* La3ONS2 (space group C2/m), Mg on La's site, site 4i at 0.2 0 0.67: DFT-HSE06 (−/0) level relative to the valence band maximum 0.78 eV, (−/0) level's depth below the conduction band minimum 2.15 eV
* Sr3O(CO4) (space group I4/mcm), Ba on Sr's site, site 4a at 0 0 0.25: DD-RSH-CAM (−/0) level relative to the valence band maximum 7.73 eV, (−/0) level's depth below the conduction band minimum 0.64 eV, (2−/−) level relative to the valence band maximum 7.89 eV, (2−/−) level's depth below the conduction band minimum 0.48 eV
* NiAs-type BaO (space group P63/mmc), Ba vacancy: DFT-HSE06 (2−/0) level relative to the valence band maximum 0.59 eV, (2−/0) level's depth below the conduction band minimum 3.21 eV
* Rb2AgNbS4 (space group Fddd), N on S's site: DD-RSH-CAM (remark: further charges may be stable) (−/0) level relative to the valence band maximum 1.51 eV, (−/0) level's depth below the conduction band minimum 2.71 eV
* delafossite CuAlO₂ (space group R3̄m, rhombohedral), Mn_Cu defect: r²SCAN with HSE06 band edges (0/+) level relative to the valence band maximum 1.99 eV, (0/+) level's depth below the conduction band minimum 1.49 eV, (−/0) level relative to the valence band maximum 3.23 eV, (−/0) level's depth below the conduction band minimum 0.25 eV
* Ca1 O4 Sr3 (space group Cmmm, orthorhombic), La_Ca defect: DFT-HSE06 (0/+) level relative to the valence band maximum 4.79 eV, (0/+) level's depth below the conduction band minimum 0.02 eV
* I3 Sc1 (space group R3̄, rhombohedral), Mg_Sc defect: r²SCAN+rVV10 with HSE06 band edges (remark: further charges may be stable) (−/0) level relative to the valence band maximum 0.66 eV, (−/0) level's depth below the conduction band minimum 2.38 eV
* Ag2Ga2Te3Se (space group C2), Se vacancy: DFT-HSE06 (0/2+) level relative to the valence band maximum 0.24 eV, (0/2+) level's depth below the conduction band minimum 1.02 eV, (−/0) level relative to the valence band maximum 0.83 eV, (−/0) level's depth below the conduction band minimum 0.42 eV, (2−/−) level relative to the valence band maximum 1.09 eV, (2−/−) level's depth below the conduction band minimum 0.17 eV
* stannite Cu₂CdSnTe₄, Mg_Cu defect: r²SCAN+rVV10 with HSE06 band edges (0/+) level relative to the valence band maximum 0.69 eV, (0/+) level's depth below the conduction band minimum 0.02 eV
* Bi1 P1 Sr2 Zn1 (space group P2₁/m, monoclinic), O_Bi defect: r²SCAN+rVV10 with HSE06 band edges (−/+) level relative to the valence band maximum 0.25 eV, (−/+) level's depth below the conduction band minimum 0.59 eV, (2−/−) level relative to the valence band maximum 0.54 eV, (2−/−) level's depth below the conduction band minimum 0.30 eV
* La2 O2 Te1 (space group I4/mmm, tetragonal), Teᵢ defect: r²SCAN with HSE06 band edges (+/2+) level relative to the valence band maximum 0.59 eV, (+/2+) level's depth below the conduction band minimum 2.19 eV, (0/+) level relative to the valence band maximum 0.70 eV, (0/+) level's depth below the conduction band minimum 2.08 eV
* Hg1 Mg2 Se4 Zn1 (space group I4̄2m, tetragonal), Va_Zn defect: DD-RSH-CAM (0/2+) level relative to the valence band maximum 0.98 eV, (0/2+) level's depth below the conduction band minimum 1.78 eV, (2−/0) level relative to the valence band maximum 1.48 eV, (2−/0) level's depth below the conduction band minimum 1.28 eV
* alpha-NaFeO2-type SrHfN₂ (space group R3̄m, rhombohedral), S_N defect: r²SCAN with HSE06 band edges (0/+) level relative to the valence band maximum 1.19 eV, (0/+) level's depth below the conduction band minimum 0.00 eV
* Ag1 In1 S2 (space group Pna2₁, orthorhombic), Hᵢ defect: r²SCAN with HSE06 band edges (0/+) level relative to the valence band maximum 1.58 eV, (0/+) level's depth below the conduction band minimum 0.02 eV
* Ge1 Hg2 O4 (space group Fddd, orthorhombic), Hᵢ defect: DFT-HSE06 (0/+) level relative to the valence band maximum 2.24 eV, (0/+) level's depth below the conduction band minimum 0.04 eV
* Tl2HfSe3 (space group P21/m), Nb on Hf's site: r²SCAN+rVV10 with HSE06 band edges (0/+) level relative to the valence band maximum 0.18 eV, (0/+) level's depth below the conduction band minimum 0.84 eV, (−/0) level relative to the valence band maximum 0.64 eV, (−/0) level's depth below the conduction band minimum 0.38 eV, (2−/−) level relative to the valence band maximum 0.96 eV, (2−/−) level's depth below the conduction band minimum 0.07 eV
* CaO2 (space group C2/c), F on O's site: DFT-HSE06 (0/+) level relative to the valence band maximum 1.39 eV, (0/+) level's depth below the conduction band minimum 3.91 eV, (−/0) level relative to the valence band maximum 1.94 eV, (−/0) level's depth below the conduction band minimum 3.36 eV
* Dy1 Li3 Sb2 (space group P3̄m1, trigonal), Li_Dy defect: r²SCAN with HSE06 band edges (remark: further charges may be stable; 4f levels left out) (−/0) level relative to the valence band maximum 0.01 eV, (−/0) level's depth below the conduction band minimum 0.12 eV, (2−/−) level relative to the valence band maximum 0.02 eV, (2−/−) level's depth below the conduction band minimum 0.10 eV
* In2 P4 Sn1 Zn1 (space group I4̄2m, tetragonal), Va_Zn defect: DD-RSH-CAM (remark: further charges may be stable) (0/2+) level relative to the valence band maximum 0.61 eV, (0/2+) level's depth below the conduction band minimum 0.91 eV, (2−/0) level relative to the valence band maximum 0.68 eV, (2−/0) level's depth below the conduction band minimum 0.84 eV
* Ga4 O7 Sn1 (space group Pmn2₁, orthorhombic), Cl_O defect, Wyckoff 4b, (x, y, z) = (0.14, 0.18, 0.65): r²SCAN with HSE06 band edges (−/+) level relative to the valence band maximum 2.97 eV, (−/+) level's depth below the conduction band minimum 0.93 eV
* F2 O3 Sr2 Ti1 (space group P4/nmm, tetragonal), Va_Sr defect, 2c site (0.25, 0.25, 0.4): r²SCAN with HSE06 band edges (remark: further charges may be stable) (2−/−) level relative to the valence band maximum 1.06 eV, (2−/−) level's depth below the conduction band minimum 2.90 eV
* 4H-SiC (space group P6₃mc, hexagonal), Va_C-Al_Si pair: DFT-HSE06 (0/+) level relative to the valence band maximum 1.99 eV, (0/+) level's depth below the conduction band minimum 1.16 eV, (−/0) level relative to the valence band maximum 2.42 eV, (−/0) level's depth below the conduction band minimum 0.72 eV, (2−/−) level relative to the valence band maximum 3.06 eV, (2−/−) level's depth below the conduction band minimum 0.08 eV
* monoclinic Cu₂SiS₃, Va_Cu defect, Wyck. 4a, frac. coords. 0 0.09 0: r²SCAN with HSE06 band edges (−/0) level relative to the valence band maximum 0.13 eV, (−/0) level's depth below the conduction band minimum 2.33 eV
* ZnBeGe2N4 (space group I-4), Li on Be's site: r²SCAN with HSE06 band edges (remark: further charges may be stable) (−/0) level relative to the valence band maximum 0.64 eV, (−/0) level's depth below the conduction band minimum 3.18 eV
* In2S3 (space group R-3c), Zn on In's site: r²SCAN with HSE06 band edges (−/3+) level relative to the valence band maximum 0.67 eV, (−/3+) level's depth below the conduction band minimum 0.72 eV
* HfO2 (space group Pca21), Al on Hf's site next to Si on Hf's site: DFT-HSE06 (remark: the host may rearrange around Al_Hf–Si_Hf(+1); the host may rearrange around Al_Hf–Si_Hf(+2)) (+/2+) level relative to the valence band maximum 0.63 eV, (+/2+) level's depth below the conduction band minimum 5.46 eV
* Al2 Ca2 Hf2 O9 (space group Pbcn, orthorhombic), F_O defect, 8d site (0.01, 0.23, 0.93): r²SCAN with HSE06 band edges (remark: further charges may be stable) (0/+) level relative to the valence band maximum 5.60 eV, (0/+) level's depth below the conduction band minimum 1.25 eV
* corundum (Al₂O₃), Cuᵢ-C_O pair: DFT-HSE06 (remark: C_O–Cu_i(+5) can rearrange into a lower defect; C_O–Cu_i(+5) may not be converged; C_O–Cu_i(+4) may not be converged; the host may rearrange around C_O–Cu_i(+5); a level of C_O–Cu_i may be missing) (4+/5+) level relative to the valence band maximum 1.14 eV, (4+/5+) level's depth below the conduction band minimum 6.96 eV
* Mg3 O6 Te1 (space group R3̄, rhombohedral), Mgᵢ defect: DD-RSH-CAM (remark: further charges may be stable) (+/2+) level relative to the valence band maximum 5.94 eV, (+/2+) level's depth below the conduction band minimum 1.29 eV, (0/+) level relative to the valence band maximum 6.08 eV, (0/+) level's depth below the conduction band minimum 1.15 eV
* O20 Sn9 Ti1 (space group C2/m, monoclinic), N_O defect, crystallographic site 4i, (x, y, z) = (0.06, 0, 0.25): DFT-HSE06 (remark: further charges may be stable) (−/0) level relative to the valence band maximum 2.08 eV, (−/0) level's depth below the conduction band minimum 1.19 eV
* P2O5 (space group Fdd2), Cl on O's site, site 16b at 0.08 0.31 0.02: r²SCAN with HSE06 band edges (remark: further charges may be stable) (−/+) level relative to the valence band maximum 4.62 eV, (−/+) level's depth below the conduction band minimum 3.00 eV
* Ge1 S2 (space group I4̄2d, tetragonal), Ge_S defect: DFT-HSE06 (0/2+) level relative to the valence band maximum 1.24 eV, (0/2+) level's depth below the conduction band minimum 2.46 eV, (2−/0) level relative to the valence band maximum 2.55 eV, (2−/0) level's depth below the conduction band minimum 1.15 eV